Calculated properties

1. MgSe0.9375S0.0625/Cd0.75Hg0.25S interface on MgSe0.9375S0.0625(001): HSE06 with spin–orbit coupling CBM of Cd0.75Hg0.25S relative to MgSe0.9375S0.0625 -1.520 eV, VBM of MgSe0.9375S0.0625 relative to Cd0.75Hg0.25S -0.452 eV, theoretical energy gap of MgSe0.9375S0.0625 3.546 eV, theoretical energy gap of Cd0.75Hg0.25S 1.573 eV
2. C6H9CdCl2N3S in P-1: DFT-HSE06 theoretical Eg^dir 4.27 eV, theoretical band-gap energy (incl. SOC) 4.21 eV